Calculated properties

formula, space group, functional, unit-cell volume [Å³], number of atoms in the cell, volume per atom [Å³]
copper iron oxide Cu₂₀Fe₂O₁₃, C2, hybrid DFT (HSE06), 947.8, 70, 13.54